DFT results

DFT-r2SCAN run on Zr5Al (space group P4/mmm) finished: energy above hull (E_hull) = 95 meV atom⁻¹, atomisation energy per atom = 5.45 eV/atom, electronic density of states at the Fermi level N(EF) = 1.08 per eV per atom, bare electronic specific heat coefficient γ = 15.30 mJ/(mol K²), D_calc = 6.07 g/cc
DFT-r2SCAN run on Nb4Co2N (space group Fd-3m) finished: constant-volume heat capacity (Cv, 50 K) = 30.1 J/(mol K), constant-volume heat capacity (Cv, 100 K) = 88.9 J/(mol K), constant-volume heat capacity (Cv, 200 K) = 137.2 J/(mol K), constant-volume heat capacity (Cv, 298 K) = 154.7 J/(mol K), constant-volume heat capacity (Cv, 600 K) = 168.7 J/(mol K), constant-volume heat capacity (Cv, 1000 K) = 172.2 J/(mol K)
DFT-r2SCAN run on La2Ni3ZnSi4 (space group P-4m2) finished: energy above hull (E_hull) = 4 meV atom⁻¹, atomisation energy per atom = 4.93 eV/atom, electronic density of states at the Fermi level N(EF) = 0.39 per eV per atom, bare electronic specific heat coefficient γ = 9.2 mJ/(mol K²), D_calc = 6.34 g/cc
DFT-r2SCAN run on SrLaY2Ru (space group P4/mmm) finished: energy above hull (E_hull) = 88 meV atom⁻¹, atomisation energy per atom = 4.20 eV/atom, electronic density of states at the Fermi level N(EF) = 0.71 per eV per atom, bare electronic specific heat coefficient γ = 8.35 mJ/(mol K²), D_calc = 4.84 g/cc
r2SCAN, quasi-harmonic to first order, at constant pressure, with the electrons' part, if any run on Gd3GaO6 (space group Cmc21) finished: constant-pressure heat capacity Cp at room temperature computed with the r2SCAN functional = 204 J/(mol K)
DFT-r2SCAN run on Ba2Pt2Au (space group Immm) finished: energy above hull (E_hull) = 49 meV atom⁻¹, atomisation energy per atom = 4.60 eV/atom, electronic density of states at the Fermi level N(EF) = 0.33 per eV per atom, bare electronic specific heat coefficient γ = 3.85 mJ/(mol K²), D_calc = 10.94 g/cc, energy of formation including the spin-orbit interaction = -0.791 eV/atom
DFT-r2SCAN run on Hf2Ru5InB2 (space group P4/mbm) finished: energy above hull (E_hull) = 0.0 meV atom⁻¹, atomisation energy per atom = 6.50 eV/atom, electronic density of states at the Fermi level N(EF) = 0.63 per eV per atom, bare electronic specific heat coefficient γ = 14.9 mJ/(mol K²), D_calc = 12 g/cc, energy of formation including the spin-orbit interaction = -0.599 eV/atom
r2SCAN+rVV10 run on CrGeOS (space group Imm2) finished: energy above hull (E_hull) = 459 meV atom⁻¹, atomisation energy per atom = 4.31 eV/atom, electronic density of states at the Fermi level N(EF) = 0.37 per eV per atom, bare electronic specific heat coefficient γ = 3.48 mJ/(mol K²), D_calc = 4.25 g/cc
DFT-r2SCAN run on ordered RhIn0.8Ga0.2 (space group P4/mmm) finished: energy above hull (E_hull) = 6 meV atom⁻¹, atomisation energy per atom = 4.52 eV/atom, electronic density of states at the Fermi level N(EF) = 0.29 per eV per atom, bare electronic specific heat coefficient γ = 1.38 mJ/(mol K²), D_calc = 10.92 g/cc
r2SCAN+U run on RbNi(CO3)2 (space group C2/c) finished: energy above hull (E_hull) = 88 meV atom⁻¹, electronic density of states at the Fermi level N(EF) = 0.46 per eV per atom, bare electronic specific heat coefficient γ = 10.8 mJ/(mol K²), D_calc = 3.48 g/cc
PBEsol+DMFT run on Mo4Ag (space group I4/m) finished: Sommerfeld constant = 11.820 mJ/(mol K²)
r2SCAN+rVV10 run on MnIn2Se3S (space group P1) finished: constant-volume heat capacity (Cv, 50 K) = 64.4 J/(mol K), constant-volume heat capacity (Cv, 100 K) = 116.2 J/(mol K), constant-volume heat capacity (Cv, 200 K) = 154.0 J/(mol K), constant-volume heat capacity (Cv, 298 K) = 164.5 J/(mol K), constant-volume heat capacity (Cv, 600 K) = 172.2 J/(mol K), constant-volume heat capacity (Cv, 1000 K) = 173.6 J/(mol K)